Calculated properties

When C$_{11}$H$_{13}$F$_3$O$_7$ (P2$_1$) is calculated with r²SCAN+rVV10, the electron DOS effective mass is 3.1 m₀, the conduction band effective density of states N$_c$ at room temperature is 1.4e+20 per cm³, the energy separation between the two lowest conduction bands is 0.00 eV, the m$_h$ is 17 m₀, the valence-band density-of-states effective mass is 11 m₀ and the valence band effective density of states N$_v$ at room temperature is 9.3e+20 per cm³.

We ran r²SCAN+U on Rb$_2$Fe$_2$O(AsO$_4$)$_2$ (Pnma) and found that its electron DOS effective mass is 4.7 m₀, its conduction band effective density of states N$_c$ at room temperature is 2.6e+20 per cm³, its energy offset of the next same-spin conduction band is 0.04 eV, its m$_h$ is 2.8 m₀, its valence-band density-of-states effective mass is 3.3 m₀ and its valence band effective density of states N$_v$ at room temperature is 1.5e+20 per cm³.